First-principles data

* anti-ReO3-type sodium nitride: r2SCAN+rVV10 calculated band gap 0.00 eV
* tetragonal HfTi₂InC (P4/mmm): DFT (r2SCAN) reflectance (450 nm) 56 %, reflectance (550 nm) 50 %, reflectance (633 nm) 45 %, reflectance (650 nm) 44 %
* BaMg2Ga (P4/nmm): DFT (r2SCAN) volume 29.8 Å³ per atom
* hexagonal BaPdZn (P6₃/mmc): DFT (r2SCAN) nearest neighbours (Pd–Zn) 2.58 Å, nearest neighbours (Ba–Pd) 3.46 Å
* RbLiBi2Mo4O16 (C2/c): DFT (r2SCAN) electrons per atom (filled shells, Rb 4p) 6.0, band centre from the valence band top (filled shells, Rb 4p) -7.83 eV, electrons per atom (filled shells, Bi 6s) 1.8, band centre from the valence band top (filled shells, Bi 6s) -7.93 eV, electrons per atom (filled shells, Bi 6p) 1.1, band centre from the valence band top (filled shells, Bi 6p) -4.09 eV
* hexagonal lanthanum scandate (P6̄m2): PET-OMat-S+D3(BJ) (machine-learned potential) bulk modulus 111 GPa
* orthorhombic MnFeO₂(OH) (Cmc2₁): r2SCAN+U+rVV10 volume 9.7 Å³ per atom
* tetragonal Si₄CGe₃(100) surface (I4̄2m), 13.1 Å slab: SG4 (remark: doubtful: it includes the strain energy of another functional's geometry) surface energy 1.39 J/m²